## Ag<sub>2</sub>CrF<sub>6</sub> (#12)
r2SCAN+U results
conventional cell volume (18 atoms): 247.3 Å³